{"formula": "Ge2 In1 Te1", "sg": "#164", "case": "start: r²SCAN", "xc": "G0W0 from r2SCAN", "smallest vertical quasi-particle gap at the G₀W₀ level with an r²SCAN reference [eV]": 0.53, "G₀W₀/r²SCAN gap difference E_g(direct) − E_g(fundamental) [eV]": 0.04}
{"formula": "LiPt4Cu7", "sg": "P2/m", "case": "(21-2) surface", "xc": "r²SCAN", "remark": "on (21−2), O next to Cu, Li and Pt, H to Pt", "r2SCAN dissociative adsorption energy of H₂O (adjacent fragments) [eV]": -1.04}
{"formula": "Ca2 Hf1 O6 Zr1", "sg": "#14", "case": "calcium-on-zirconium antisite", "xc": "r2SCAN with HSE06 band edges", "remark": "further charges may be stable", "(-1/-2) CTL above the VBM [eV]": 1.36, "(-1/-2) CTL below the CBM [eV]": 4.49}
{"formula": "Co1 Nb1 Te2", "sg": "#64", "xc": "r²SCAN", "mean Co spin moment together with the spin it induces in its surroundings [μ_B]": 1.2}